DFT results

Ac2NiMnO6 (I4/mmm) by r2SCAN+U → formation enthalpy -2.8 eV atom⁻¹
CuTaO3 (R-3c) by DFT-r2SCAN → formation enthalpy -2.2 eV atom⁻¹
K2Au (Fm-3m) by DFT-PBE → formation enthalpy -0.2 eV atom⁻¹
ReO3-type uranic oxide by DFT-HSE06 → formation enthalpy -3.2 eV atom⁻¹; vs measured: formation enthalpy = -1213.5 kJ/mol, or -3.1443 eV/atom (δ, ReO3 structure, 298 K)